Computed values

## eta carbide (Fe2C)
r2SCAN results
one-dimensional rms displacement of Fe atoms at 298 K: 0.065 Å
one-dimensional rms displacement of C atoms at 298 K: 0.069 Å